{"compound": "HfSiC2", "space_group": "P63mc, #186", "method": "DFT-PBE", "unit cell volume (8 atoms) [Å³]": 106.3, "volume per atom [Å³]": 13.29}
{"compound": "Pd2CuPb", "space_group": "Pmmn, #59", "method": "DFT-r2SCAN", "conventional cell volume (Z = 2) [Å³]": 130.8, "volume per atom [Å³]": 16.35}
{"compound": "La2ScFeO6", "space_group": "P4/mmm, #123", "method": "DFT-PBEsol", "unit-cell volume [Å³]": 120.0, "number of formula units Z": 1}
{"compound": "Mg5Zn4O9", "space_group": "Cmc21, #36", "method": "DFT-r2SCAN", "volume of the conventional unit cell (72 atoms) [Å³]": 850.3}
{"compound": "RbKAuP", "space_group": "P21/m, #11", "method": "DFT-PBEsol", "unit cell volume (8 atoms) [Å³]": 230.1}
{"compound": "CdIn2S4", "space_group": "Aem2", "method": "PET-OMat-S (machine-learned potential)", "volume of the unit cell [Å³]": 758.9, "number of formula units Z": 4}
{"compound": "Pb2GeS2Se", "space_group": "I4/mmm, #139", "method": "PET-MAD-S 1.6 (machine-learned potential)", "conventional cell volume [Å³]": 305.6, "number of atoms in the cell": 12}
{"compound": "Ni2C", "space_group": "Pnnm, #58", "method": "DFT-HSE06", "unit cell volume (Z = 2) [Å³]": 55.61}